Computed values

compound, symmetry, system, theory, result, experiment
Al, -, -, BEEF-vdW, cell length a 4.022 Å, a = 4.05 Å
Ni2FeTaO6, R3, -, r2SCAN+U and HSE06, highest infrared-active longitudinal optical mode frequency 790 cm^-1, -
CaMg2Bi2, P-3m1, "(0001) surface, ending in half a plane of Ca over Bi", r2SCAN+rVV10, depth of empty surface states below the conduction band minimum 0.32 eV; average surface stress (fxx + fyy)/2 (positive in tension) -0.6 N/m, -
Pr2O2Se, No. 164, T/K = 300, DFT-r2SCAN, lattice thermal conductivity (kL) 13 W/m-K; isotopically pure κph 14 W/m-K; phonon thermal conductivity for a grain size of 100 nm 8.1 W/m-K; lattice contribution to the thermal diffusivity 7.3 mm²/s; volumetric heat capacity at constant volume 1.81 MJ/(m³ K); Cv-weighted anharmonic phonon linewidth as % of frequency 1.3, -
Mg2Sn2As3P, No. 5, holes, r2SCAN + SOC, thermopower at 300 K for a doping level of 1e+18 cm⁻³ 447 μV/K; thermopower at 300 K for a doping level of 1e+19 cm⁻³ 264 μV/K; thermopower at 300 K for a doping level of 1e+20 cm⁻³ 132 μV/K; thermopower at 300 K for a doping level of 1e+21 cm⁻³ 54 μV/K, -
V3BN, Pnma, -, isotropic Eliashberg theory in r2SCAN, r2SCAN-based isotropic Migdal–Eliashberg critical temperature corrected for spin-orbit interaction where applicable 4.5 K, -
CrPS3, No. 12, -, DFT-HSE06, largest local spin magnetic moment μ_spin 3.254 Bohr magnetons, -
Ba3Tb2O4(O2)2, Cmce, -, DFT-r2SCAN, compression modulus 89 GPa, -
Hf2Ta4Ge3C3, C2/c, -, DFT-r2SCAN, electron occupation of the 5d subshell per hafnium atom 3.1; electron occupation of the 5d subshell per tantalum atom 3.9; occupied Ta 5d band centre relative to EF -3.69 eV; electron occupation of the 4s subshell per germanium atom 1.4; occupied Ge 4s band centre relative to EF -9.22 eV; electron occupation of the 4p subshell per germanium atom 2.8, -
BiOI(001) with a MgSe(100) overlayer, -, -, r2SCAN+rVV10, W_sep 0.37 J/m2; minimum interfacial distance 3.17 Å, -
NiInSn, No. 216, -, DFT-r2SCAN, Fermi-level density of states 0.34 per eV per atom, -
La2Ir3ZnSn4, No. 115, -, DFT-r2SCAN, wavelength at the reflectance minimum 430 nm; R_min at the reflectivity dip 37 %, -